Simulation summary

Within r2SCAN+rVV10, the monoclinic BiVO4 (010)/AlInN2 (010) [wurtzite (10-10)] interface is found to have a work of interfacial separation of 1.76 J/m², a shortest distance across the interface of 2.10 angstrom and an interfacial dipole of 1.61 eV.

the Rb2Se (110)/BaSnO3 (110) interface, lattice match 2 was studied in r2SCAN+rVV10, where its work of interfacial separation equals 0.943 J/m², its shortest distance across the interface equals 2.77 angstrom and its interfacial dipole equals -2.04 eV.

Within r2SCAN+rVV10, the Rb2HgO2 (001)/CaS (100) interface is found to have a work of interfacial separation of 0.446 J/m², a shortest distance across the interface of 2.78 angstrom and an interfacial dipole of -3.66 eV.

R-3c AlF3(0001) on R-3m Ba3V2O8(0001), fit 2 was studied in r2SCAN+rVV10, where its work of interfacial separation equals 0.191 J/m², its shortest distance across the interface equals 2.93 angstrom and its interfacial dipole equals 0.0501 eV.

Within r2SCAN+rVV10, Fm-3m LiF(100) on Fm-3m MnSe(100) is found to have a work of interfacial separation of 0.338 J/m², a shortest distance across the interface of 2.63 angstrom and an interfacial dipole of -1.54 eV.

the TiTe2 (0001)/Sr3GaN3 (0001) interface was studied in r2SCAN+rVV10 (remark: this method failed a lab check: work of separation), where its work of interfacial separation equals 0.596 J/m².

the Ru (0001)/Sr2PdO3 (001) interface was studied in r2SCAN+rVV10 (remark: this method failed a lab check: work of separation), where its work of interfacial separation equals 0.93 J/m².

Within r2SCAN+rVV10, Fm-3m CaF2(110) on Ia-3 Ho2O3(110) is found to have a work of interfacial separation of 2.11 J/m², a shortest distance across the interface of 2.21 angstrom and an interfacial dipole of -0.0884 eV.

Within r2SCAN+rVV10, the Sn (100)/N-terminated Ta2N (0001) interface is found to have a work of separation (WoS) of 0.93 J/m², a work of adhesion (capped at twice the metal surface energy) of 0.93 J/m² and an interface spacing of 2.03 angstrom.

the WSi2 (101)/SiSe2 (110) interface was studied in r2SCAN+rVV10 (remark: this method failed a lab check: work of separation), where its work of interfacial separation equals 0.160 J/m².

the MoB2 (10-11)/hexagonal CdSe (10-10) interface was studied in r2SCAN+rVV10 (remark: this method failed a lab check: work of separation), where its work of interfacial separation equals 1.72 J/m².

Within r2SCAN+rVV10, the Mo3Ga (110)/RhF3 (10-14) interface (remark: this method failed a lab check: work of separation) is found to have a work of interfacial separation of 3.90 J/m².

Within r2SCAN+rVV10, the Ni2Si (101)/Bi2Te2S (0001) interface (remark: this method failed a lab check: work of separation) is found to have a work of interfacial separation of 0.97 J/m².

Within r2SCAN+rVV10, I4/mmm Ca2ZnN2(001) on Pmn21 Ag3PSe4(110) is found to have a work of interfacial separation of 0.73 J/m², a shortest distance across the interface of 2.12 angstrom and an interfacial dipole of -2.71 eV.

Within r2SCAN+rVV10, the BaTiF6 (11-20)/CdAs2 (100) interface is found to have a work of interfacial separation of 0.24 J/m², a shortest distance across the interface of 2.43 angstrom and an interfacial dipole of -0.08 eV.

Within r2SCAN+rVV10, the Pb (111)/YPO4 (100) interface (remark: this method failed a lab check: a work of adhesion's change between two substrates) is found to have a work of separation (WoS) of 0.46 J/m², a work of adhesion (capped at twice the metal surface energy) of 0.46 J/m² and a contact angle (CA) of 90 degrees.